Calculations on NiRh3Co4 in P4mm (-1.5% uniaxial strain along [110]) with PBEsol yield a density of states within about 0.2 eV of the Fermi level of 1.440 states/eV per atom, a spin polarisation near the Fermi level of -21.71 %, a largest spin moment on one atom of 1.659 μB, an energy relative to the unstrained cell of 1.996 meV/atom and a uniaxial stress, positive in tension of -3.563 GPa.
With MACE-MPA-0+D3(BJ) (machine-learned potential), we obtain for Ba1 Bi1 Ca1 O6 Ta1 in No. 146 (remark: without LO-TO splitting) a top optical phonon of 735 cm-1.
With r²SCAN+rVV10 with HSE06 band edges, we obtain for C2/m Ga2O3(100) on P3121 Te(10-10) a valence offset (film less substrate) of -3.53 eV and a conduction offset (film less substrate) of 0.225 eV.
Calculations on MgNb3Co8 in P3m1 with r²SCAN + spin-orbit coupling yield a magnetic hardness parameter of 0.64, a bound on the energy product of 204 kJ/m³ and a spin magnetisation of 1.01 T.
Calculations on intermetallic Ta5Ru6In in No. 10 with r2SCAN yield a states at the Fermi level of 0.65 per eV per atom.
With r2SCAN, we obtain for intermetallic MnIr3 in No. 139 a bulk modulus of 286 GPa.
With HSE06+D3, we obtain for As1 C1 F5 N2 O1 Se2 in No. 14 (on the lattice of CAsF5N2OS2) a mean electron mass of 4.28 m_e.
Calculations on Ba2Sc2AsP in Imma with PBEsol yield an energy of formation of -1.0 eV/atom.
Calculations on the (130) face of Hf3GaC (hafnium gallium carbide) in No. 63 with r2SCAN yield a surface energy of 2.0 J/m2.
With r²SCAN+rVV10, we obtain for Ba2HOBr in P3m1 (at 600 K) a lattice thermal conductivity of 1.9 W/(m K), an isotopically pure lattice thermal conductivity of 1.9 W/(m K), a lattice thermal conductivity in 100 nm grains of 1.7 W/(m K), a lattice thermal diffusivity of 1.3 mm²/s, an isochoric heat capacity of 1.49 MJ/(m³ K) and a heat capacity weighted anharmonic linewidth percent of frequency of 5.9.
Calculations on Cu4ZrTe4 (copper zirconium telluride) in No. 121 with r2SCAN yield an energy of formation of -0.4 eV/atom.
Calculations on C1 Cs1 I14 Zr6 in No. 64 with r²SCAN+rVV10 yield an energy above hull of 0.0 meV/atom, a cohesive energy of 4.15 eV/atom, a density of 5.55 g/cm³ and a formation energy with spin-orbit coupling of -1.197 eV/atom.
With r²SCAN+rVV10, we obtain for CIPS (CIPS) in No. 9 an electron mass within layers of 0.28 m_e, an electron density of states mass of 0.38 m_e, an effective density of conduction states at 300 K of 6e+18 per cm³, a distance to the next conduction band of 0.24 eV, a hole mass of 1.1 m_e and a hole mass within layers of 0.73 m_e.
With r2SCAN, we obtain for intermetallic La3Fe in No. 2 an absorption of a small sphere in water (400 to 700 nm) of 15 μm²/μm³ and an absorption of a small sphere in water (700 to 1350 nm) of 5.0 μm²/μm³.
Calculations on an isolated Ag solute atom in ScHf5N5 (scandium hafnium nitride) in No. 12 with r2SCAN yield a heat of solution of Ag on N's site of 5.39 eV, a heat of solution of Ag on N's site at saturation of 5.39 eV and a change of volume by one atom of Ag on N's site of 19.2 Å³.
Calculations on Cd1 Cl2 O2 Pb2 in No. 12 (at 300 K) with r²SCAN+rVV10 yield a frequency below which heat is carried in 100 nm grains (50%) of 42 cm-1 and a frequency below which heat is carried in 100 nm grains (90%) of 297 cm-1.